Calculated properties

LiPd5 (space group C2/m)
functional: r2SCAN
remark: the magnetic order is undecided
magnetic moment: 1.23 μB per formula unit

EuCaHfTiO6 (space group F-43m)
functional: LAK
remark: another spin order may be lower
magnetic moment: 7.0 μB per formula unit

Fe2Cs2O3Se (space group R-3c, #167)
functional: r2SCAN
magnetic moment: 0.00 μB per formula unit

Ni2La2O5 (space group C2/c, #15)
functional: TM
remark: other calculations of this phase find no net moment
magnetic moment: 1.98 μB per formula unit

X2-Lu2SiO5
functional: r2SCAN
magnetic moment: 0.00 μB per formula unit

CaDyScSe4 (space group P2/m)
functional: r2SCAN+rVV10
remark: 4f moments left out
magnetic moment: 0.00 μB per formula unit

In4As2Se3 (space group Cc, #9)
functional: r2SCAN+rVV10
magnetic moment: 0.00 μB per formula unit

SnBi2Br2 (space group R-3m, #166)
functional: HSE06+D3
magnetic moment: 0.00 μB per formula unit

α-V2Zn2O7
functional: r2SCAN
magnetic moment: 0.00 μB per formula unit

Ni4CaCs5F15 (space group P63/mmc, #194)
functional: r2SCAN+U
magnetic moment: 8.0 μB per formula unit

IrTe6I3 (space group R-3c, #167)
functional: r2SCAN+D4
magnetic moment: 0.00 μB per formula unit

CrPdSe3 (space group P21/m, #11)
functional: r2SCAN+rVV10
remark: the magnetic order is undecided
magnetic moment: 0.76 μB per formula unit

Zn2FeCr3O8 (space group R-3m)
functional: r2SCAN+U
magnetic moment: 0.00 μB per formula unit

MoGa3O6 (space group Ia-3, #206)
functional: r2SCAN
magnetic moment: 0.00 μB per formula unit

NH4NaLi2Lu2Be2ScF17 (space group R3)
functional: r2SCAN
magnetic moment: 0.00 μB per formula unit

tetragonal YPO4
functional: r2SCAN+rVV10
magnetic moment: 0.00 μB per formula unit

Bi2O3 (space group P21/m, #11)
functional: r2SCAN+rVV10
magnetic moment: 0.00 μB per formula unit

MnGeP2 (space group I-42d)
functional: PBEsol
remark: in its own antiferromagnetic order
magnetic moment: 0.00 μB per formula unit

Ce2CsS4 (space group Pnma, #62)
functional: r2SCAN+rVV10
magnetic moment: 0.00 μB per formula unit

ReNb2B2 (space group P4/mbm, #127)
functional: r2SCAN
magnetic moment: 0.00 μB per formula unit

MnSr2O2F2 (space group I4/mmm, #139)
functional: MS-B86bl
remark: not the ground state
magnetic moment: 3.01 μB per formula unit

HgK4P2 (space group R-3m, #166)
functional: PBE
magnetic moment: 0.00 μB per formula unit

AgAlSeS (space group Cc)
functional: r2SCAN+rVV10
magnetic moment: 0.00 μB per formula unit

MgPd5As (space group P4/mmm)
functional: r2SCAN
magnetic moment: 0.00 μB per formula unit

BiMnCaBr (space group Pmm2, #25)
functional: LDA
remark: not the ground state
magnetic moment: 4.93 μB per formula unit

CuMg2InTe4 (space group I-4)
functional: r2SCAN+rVV10
magnetic moment: 0.00 μB per formula unit

HBr phase III
functional: optB86b-vdW
magnetic moment: 0.00 μB per formula unit

L12 Co3Pt
functional: LDA
magnetic moment: 5.24 μB per formula unit

ThSc8Ge2S8 (space group C2, #5)
functional: r2SCAN
magnetic moment: 0.00 μB per formula unit

SnHfY (space group P4/nmm, #129)
functional: PBEsol
magnetic moment: 0.00 μB per formula unit

Na3AgS2 (space group Ibam)
functional: HSE06
magnetic moment: 0.00 μB per formula unit

HfOBr2 (space group Imm2, #44)
functional: r2SCAN
magnetic moment: 0.00 μB per formula unit